Calculated properties

Formula & Space group & Method & Remark & Result \\
\hline
orthorhombic Cs₄H₂FBr & Pmmm, orthorhombic & HSE & - & cell volume (Z = 1) 293.5 Å³ \\
Zn2FeBiO6 & Cmc21 & PBE+U & - & cell volume 477.6 Å³; number of atoms in the cell 40 \\
tetragonal potassium yttrium zinc phosphide (KYZn₆P₅) & I4mm, tetragonal & GGA-PBE & - & cell volume (26 atoms) 506.2 Å³ \\
monoclinic Hf₂ZrIr₆Pt₃ intermetallic & C2/m, monoclinic & LDA & - & cell volume (24 atoms) 359.0 Å³ \\
orthorhombic MgTiPd₄ intermetallic & Cmmm, orthorhombic & HSE12 & - & cell volume (12 atoms) 183.5 Å³ \\
hexagonal vanadium gallium phosphide (V₆Ga₂P) & P-62m, hexagonal & r²SCAN & - & cell volume (9 atoms) 124.2 Å³ \\
rhombohedral SnCdMg₃SiO₈ & R3m, rhombohedral & GGA-PBEsol & - & cell volume (hexagonal axes, 42 atoms) 465.2 Å³; volume per atom 11.08 Å³ \\
monoclinic Al₆GaInP₆As₂ & Cm, monoclinic & LDA & - & cell volume 675.0 Å³; number of formula units Z 2; volume per atom 21.09 Å³ \\
tetragonal cesium mercury cadmium telluride (Cs₂Hg₂Cd₄Te₇) & P4₂nm, tetragonal & HSE & - & cell volume 1144 Å³; number of formula units Z 2 \\
cubic cadmium selenide (CdSe) & Fm-3m, cubic & HSE12 & - & cell volume (8 atoms) 183.0 Å³ \\
monoclinic PtCuZn₄ intermetallic & C2/m, monoclinic & BEEF-vdW & - & cell volume (12 atoms) 173.9 Å³ \\
NaCl-type SrO & - & PBE+D3 & doubtful & cell volume 136.7 Å³; number of formula units Z 4; volume per atom 17.08 Å³ \\